Computed values

At the HSE06 level, CuHg2GaTe4 in I-4, no. 82 shows a theoretical band gap of 0.54 eV. According to r²SCAN, VMnNi6 in P4/mmm, no. 123 has an electrons per atom (filled shells, V 3d) of 3.9, a band centre from the Fermi level (filled shells, V 3d) of -2.89 eV, an electrons per atom (filled shells, Mn 3d) of 5.6, a band centre from the Fermi level (filled shells, Mn 3d) of -2.81 eV, an electrons per atom (filled shells, Ni 3d) of 8.8 and a band centre from the Fermi level (filled shells, Ni 3d) of -2.24 eV. At the r²SCAN level, BaMg4Pd in Pmma, no. 51 shows an interband ε2 (3 eV) of 5.5 and an interband ε2 (5 eV) of 2.3. At the r2SCAN+rVV10 level, Rb2LiYCl6 in P21/c shows a mean Bader charge (Rb) of 0.88 e, a mean Bader charge (Li) of 0.92 e, a mean Bader charge (Y) of 2.17 e and a mean Bader charge (Cl) of -0.81 e. At the r2SCAN+rVV10 level, LaCmO2Br2 in P4mm, no. 99 shows an electrons per atom (filled shells, Cm 5f) of 7.1, a band centre from the valence band top (filled shells, Cm 5f) of -0.78 eV, an electrons per atom (filled shells, O 2p) of 4.7, a band centre from the valence band top (filled shells, O 2p) of -1.89 eV, an electrons per atom (filled shells, Br 4p) of 5.4 and a band centre from the valence band top (filled shells, Br 4p) of -1.76 eV. According to r²SCAN, KAg2AsO4 in I-42m (remark: has imaginary modes) has a most imaginary phonon frequency of -42 cm-1, a highest phonon frequency of 811 cm-1 and a highest longitudinal phonon frequency at gamma of 811 cm-1. According to r²SCAN, Mg8Ru in I4/mmm, no. 139 has a field gradient Vzz (Ru) of -0.36 ×10²¹ V/m², a field gradient's asymmetry (Ru) of 0.00, a quadrupole coupling size (Ru) of 3.96 MHz and a highest NQR line (Ru) of 1.19 MHz. According to r2SCAN with HSE06 band edges, the V_O defect in alpha-Y2TiO5 (Wyckoff position 4c at (0.27, 0.25, 0.38)) (remark: further charges may be stable) has an emission width at 300 K (hole capture at charge +1) of 0.67 eV. According to r2SCAN+D3(BJ), Hf2ZrNbS8 in P3m1 (at 6 GPa) has a volume of 19.3 Å³/atom. According to r2SCAN+rVV10 shifted to the HSE06 gap, CsLiTcI6 in P312 has a refractive index at 589 nm (across c) of 3.12 and a refractive index at 589 nm (along c) of 2.46. According to r²SCAN, Rb2AcBiS4 in P2/m has a formation energy of -1.56 eV/atom. According to r²SCAN, CrPt8Zn2 in C2/m, no. 12 has a theoretical band gap of 0.00 eV. According to r²SCAN, the (100) surface of CaPtSb in Pnma (ending in Ca over PtSb) has a work function of 2.43 eV. At the r²SCAN level, Ag2SnF8 in C2/m, no. 12 shows a shear modulus of 13.7 GPa, a Young's modulus of 37.4 GPa, a Poisson ratio of 0.36, a density of 5.24 g/cm³, a hydrostatic bulk modulus of 39.9 GPa and a universal anisotropy index of 6.4. According to TM, Mg2TiPd9 in P4/mmm has a density of states within about 0.4 eV of the Fermi level of 0.842 states/eV per atom. According to r²SCAN, Ti5S8 in C2/m, no. 12 has a volume of 18.1 Å³/atom.